hexagonal intermetallic MgZr3 (P6_3/mmc, No. 194) was studied in r²SCAN, where its unit cell volume equals 180.3 Å³ and its number of atoms in the cell equals 8.

Within LDA, trigonal In4NP2As (P3m1, No. 156) is found to have a unit cell volume of 182.6 Å³, a number of formula units Z of 1 and a volume per atom of 22.82 Å³.

Within SevenNet-0 (machine-learned potential), bcc barium is found to have a unit cell volume of 119.1 Å³, a number of atoms in the cell of 2 and a volume per atom of 59.53 Å³.

cubic Sn3As4 (tin arsenide) (I-43d, No. 220) was studied in GGA-PBEsol, where its unit cell volume equals 739.0 Å³ and its number of atoms in the cell equals 28.

cubic Si3Ge5 (P-43m, No. 215) was studied in LDA, where its unit cell volume (8 atoms) equals 167.0 Å³.

hexagonal TaWTiN3 (tantalum tungsten titanium nitride) (P-62m, No. 189) was studied in GGA-PBEsol, where its unit cell volume (12 atoms) equals 126.8 Å³.

Within r2SCAN+rVV10, trigonal intermetallic HfCo2Bi (P3, No. 143) is found to have a unit cell volume of 1232 Å³ and a number of atoms in the cell of 72.

Within r²SCAN, cubic CsGeCl3 (Pm-3m) is found to have a unit cell volume of 147.2 Å³, a number of formula units Z of 1 and a volume per atom of 29.45 Å³.

Co10NiAg (P3m1) was studied in EAM (force field), where its unit cell volume (Z = 1) equals 140.2 Å³ and its volume per atom equals 11.68 Å³.

Within r²SCAN, orthorhombic BaErCuS3 (barium erbium copper sulfide) (Cmcm, No. 63) is found to have a unit cell volume (24 atoms) of 546.2 Å³ and a volume per atom of 22.76 Å³.

Within GGA-PBE, MoNi2Al (Fm-3m) is found to have a unit cell volume (Z = 4) of 206.2 Å³.

monoclinic Al2SeS (Cm, No. 8) was studied in rev-vdW-DF2, where its unit cell volume equals 192.5 Å³ and its number of formula units Z equals 2.